First-principles data

4H-SiC (space group No. 186) by r2SCAN → cell volume V 82.64 Å³, number of atoms in the cell 8, volume per atom 10.33 Å³
InAlS2 (space group No. 156) by optB86b-vdW → unit cell volume 99.84 Å³, number of formula units Z 1
Ta4TiV3Fe4 (space group No. 10) by r2SCAN → volume of the conventional unit cell (Z = 1) 166.4 Å³, volume per atom 13.86 Å³
ScTiPd2 (space group No. 123) by r2SCAN → unit cell volume (Z = 1) 67.58 Å³, volume per atom 16.89 Å³
Lu4SiGe3O14 (space group No. 166) by r2SCAN → unit cell volume (hexagonal axes) 692.8 Å³, number of formula units Z 3, volume per atom 10.50 Å³
In3Ga2PAs4 (space group No. 8) by r2SCAN → unit-cell volume 510.7 Å³, number of atoms in the cell 20
fluorite-type CoSi2 (space group No. 225) by rVV10 → unit cell volume (12 atoms) 156.7 Å³, volume per atom 13.06 Å³
NiPd5In2Sn4 (space group No. 71) by PET-OMat-S (machine-learned potential) → cell volume (24 atoms) 490.4 Å³
Li3Sr2C6O6N6F (space group No. 176) by r2SCAN → cell volume 493.4 Å³, number of formula units Z 2
Y2TiNiSi2 (space group P-4m2) by PET-OMat-S (machine-learned potential) → cell volume V (6 atoms) 114.1 Å³
CSe2 (space group No. 136) by rVV10 → unit cell volume 173.4 Å³, number of formula units Z 2
TiOs2Si (space group No. 225) by SCAN → volume of the unit cell (Z = 4) 212.9 Å³